Computed values

WAlO₅ in Pc by HSE06+D3 → conventional cell volume (56 atoms) 628.3 Å³
AgCuS in Cmcm by r2SCANh → conventional cell volume (Z = 4) 221.5 Å³
cubic lanthanum aluminate in Pm3̄m by PBE → conventional cell volume 55.82 Å³, number of atoms in the cell 5
SnTaV3O12 in R3c by r2SCAN → conventional cell volume (hexagonal axes) 1727 Å³, number of atoms in the cell 102
Sc₂Sr₂O₅ in C2/m by PBEsol → conventional cell volume (Z = 2) 260.6 Å³
Lu2O2S in P-3m1 by PBE → conventional cell volume (5 atoms) 78.35 Å³
La2Zn15Ga2 in R-3m by r2SCAN → conventional cell volume (hexagonal axes) 937.6 Å³, number of formula units Z 3
AlBN₂ in P4̄m2 by PBE+D3(BJ) → conventional cell volume (Z = 1) 32.31 Å³
Y₃Si₆N₁₁ in P4bm by PET-OMAD-S (machine-learned potential) → conventional cell volume (Z = 2) 474.0 Å³
Cd₃K₂Cs₂O₅ in P1̄ by r2SCAN → conventional cell volume (24 atoms) 488.2 Å³, volume per atom 20.34 Å³
Sn₅S₃Te₂ in I4/mmm by r2SCAN → conventional cell volume 553.4 Å³, number of formula units Z 2, volume per atom 27.67 Å³
ZnHfO₃ in R32 by MACE-MPA-0 (machine-learned potential) → conventional cell volume (hexagonal axes) 359.6 Å³, number of atoms in the cell 30, volume per atom 11.99 Å³
Pd₃Li₂B in P4₃32 by LDA → conventional cell volume (24 atoms) 295.4 Å³
GaBiSe₃ in R3m by HSE06+D3(BJ) → conventional cell volume (hexagonal axes, 15 atoms) 357.6 Å³
RhNaCs₂I₄Br₂ in C2/m by r2SCAN+D3(BJ) → conventional cell volume (Z = 2) 756.3 Å³, volume per atom 37.81 Å³
cesium arsenide in P6₃cm by revPBE+D3 → conventional cell volume (24 atoms) 1156 Å³
AlInN₂ in Pna2₁ by HSEsol → conventional cell volume 198.7 Å³, number of formula units Z 4
SrCo4O8 in C2/m by r2SCAN+U → conventional cell volume (26 atoms) 320.6 Å³
Al₃Y₄N₇ in R3m by HSE06 → conventional cell volume (hexagonal axes) 495.3 Å³, number of formula units Z 3
beta-NaFeO2-type zinc germanium nitride by HSE06 → conventional cell volume (16 atoms) 181.8 Å³, volume per atom 11.36 Å³
ZrTaCoNi3 in R3m by PET-OMat-S (machine-learned potential) → conventional cell volume (hexagonal axes, Z = 3) 240.4 Å³, volume per atom 13.35 Å³
MoTa₄C₅ in C2/m by PBEsol → conventional cell volume (20 atoms) 216.5 Å³, volume per atom 10.82 Å³
AgCuNiSn in Pmm2 by r2SCAN → conventional cell volume (8 atoms) 120.7 Å³
BiLa₃O₄Cl₄ in P4mm by r2SCAN+D3 → conventional cell volume (Z = 1) 230.2 Å³
VTa₂ZrSi₂ in Cm by r2SCAN → conventional cell volume (Z = 2) 192.9 Å³
B1 barium telluride by PW91 → conventional cell volume 351.6 Å³, number of formula units Z 4
V₂Cs₆Br₅F₇ in Amm2 by r2SCAN+U → conventional cell volume (Z = 2) 1228 Å³, volume per atom 30.69 Å³
CsCl-type tin antimonide in Pm3̄m by r2SCAN → conventional cell volume 54.68 Å³, number of atoms in the cell 2
Ca₂BaSe₂S in Imm2 by MACE-MPA-0 (machine-learned potential) → conventional cell volume (12 atoms) 352.4 Å³
KMg2BO3Br2 in R32 by r2SCAN → conventional cell volume (hexagonal axes) 624.5 Å³, number of atoms in the cell 27
lead selenide in P4/m by r2SCAN+rVV10 → conventional cell volume 565.4 Å³, number of formula units Z 9, volume per atom 31.41 Å³
Ga₂In₂BNP₄ in Cm by PBEsol → conventional cell volume (20 atoms) 360.1 Å³